| Compound | Space group | Functional | Result |
|---|---|---|---|
| cubic Ba2BiMgO6 | Fm-3m, No. 225 | r²SCAN | energy above hull 69 meV/atom; cohesive energy 4.69 eV/atom; states at Fermi level 0.55 per eV per atom; unenhanced Sommerfeld coefficient 12.9 mJ/(mol K²); density 6.90 g/cm³; formation energy with spin-orbit coupling -2.131 eV/atom |
| cubic YNbRu2 | Fm-3m, No. 225 | r²SCAN | energy above hull 68 meV/atom; cohesive energy 6.09 eV/atom; states at Fermi level 0.17 per eV per atom; unenhanced Sommerfeld coefficient 1.60 mJ/(mol K²); density 9.19 g/cm³ |
| tetragonal HfTi2Nb | P4/mmm, No. 123 | r²SCAN | energy above hull 49 meV/atom; cohesive energy 5.50 eV/atom; states at Fermi level 0.91 per eV per atom; unenhanced Sommerfeld coefficient 8.60 mJ/(mol K²); density 8.02 g/cm³; formation energy with spin-orbit coupling 0.032 eV/atom |
| orthorhombic SrCa2Al2Ge2 | Immm, No. 71 | r²SCAN | energy above hull 0.0 meV/atom; cohesive energy 3.60 eV/atom; states at Fermi level 0.25 per eV per atom; unenhanced Sommerfeld coefficient 4.06 mJ/(mol K²); density 3.36 g/cm³ |